Crystal & Space group & System & Method & Median mean free path of heat-carrying phonons [nm] & v_median of heat-carrying phonons [km s⁻¹] & Median relaxation time of heat-carrying phonons [ps] \\
\hline
cubic RuTeSe & P213, no. 198 & 300 K & r2SCAN & 67 & 2.9 & 22 \\
cubic perovskite CsCdF3 & Pm-3m & at 300 K & r2SCAN & 4.5 & 2.1 & 2.8 \\
alpha-ferric oxide & R-3c, no. 167 & 600 K & r²SCAN+U & 22 & 4.1 & 5.2 \\
orthorhombic MgCa4Si2N6 & Fddd, no. 70 & 300 K & r2SCAN & 4.7 & 3.4 & 1.5 \\
tetragonal SnRhSbO6 & P42nm, no. 102 & 600 K & r2SCAN & 41 & 3.7 & 9.4 \\
orthorhombic Rb3AsSe4 & Pnma, no. 62 & 300 K & r²SCAN+rVV10 & 11 & 1.3 & 7.2 \\
hexagonal Sn2Ca3S7 & P63, no. 173 & 600 K & r²SCAN+rVV10 & 24 & 2.5 & 7.0 \\
smithsonite (ZnCO3) & R-3c & at 300 K & r2SCAN & 14 & 3.2 & 3.8 \\
Ba2WN3 & P-1 & at 600 K & r2SCAN & 12 & 2.1 & 5.2 \\
cubic AlGa7As8 & F-43m, no. 216 & 600 K & r2SCAN & 140 & 2.6 & 46 \\
triclinic Pd3FeBi2O8 & P-1, no. 2 & 300 K & r²SCAN+U & 33 & 2.2 & 15 \\
tetragonal Fe2Ba4S4I5 & I4/m, no. 87 & 600 K & r²SCAN+rVV10 & 3.9 & 1.7 & 3.0 \\